At the DFT (PBE) level, ZrCu2Zn in Fm-3m shows a net magnetisation of 0.00 μB per formula unit.
At the r2SCAN+rVV10 level, ZrNbFe4 in F-43m shows a magnetic moment of 7.52 μB per formula unit.
At the HSE06 hybrid DFT level, Na4MgIn2TiS8 in C2/m shows a total magnetic moment of 0.00 μB per formula unit.
At the r2SCAN+U level, CsNiIrF6 in Imma shows a net magnetisation of 0.00 μB per formula unit.
According to r2SCAN+rVV10, CsLa2CuSe6 in C2/c has a net magnetisation of 0.00 μB per formula unit.
At the r2SCAN meta-GGA level, Ca2ZnGe3 in P63/mmc shows a magnetic moment of 0.00 μB per formula unit.
According to r2SCAN+rVV10, GeSi2Te6 in C2/c has a net magnetisation of 0.00 μB per formula unit.
According to r2SCAN meta-GGA, KErSi2O6 in C2/c (remark: 4f moments left out) has a total magnetic moment per formula unit of 0.00 μB.